Computed values

hybrid DFT (HSE06) predicts that the hafnium vacancy (V_{Hf}) in scheelite-type hafnium germanate has an E(0/4-) - E_VBM of 1.96 eV and an E_CBM - E(0/4-) of 4.29 eV.

r2SCAN with HSE06 band edges gives a Ce-for-Bi substitution in Bi4V2O11 (space group No. 8) (site 4b at 0 0.16 0) (remark: The perfect crystal gains by a distortion that a defect or a carrier set off in another calculation, so it is probably unstable at 0 K, and these numbers are for the undistorted form) an E(+/0) - E_VBM of 2.05 eV, a donor ionization energy (+/0) of 1.64 eV and an acceptor ionization energy (0/-) of 2.90 eV.